orthorhombic Sc4Bi3As (Cmmm, #65) was studied in HSE06 hybrid DFT, where its calculated band gap equals 0.00 eV. Within HSE06 hybrid DFT, tetragonal SrZn2 (P4/nmm, #129) is found to have a calculated band gap of 0.00 eV. monoclinic HfZr2PdNi3Sb4 (Pm, #6) was studied in BEEF-vdW, where its calculated band gap equals 0.00 eV. orthorhombic SrMgSi (Pnma, #62) (+2% strain along [100], no Poisson relaxation) was studied in revTPSS (remark: doubtful: the gap is so narrow that the bands may be crossed or inverted), where its calculated band gap equals 0.06 eV.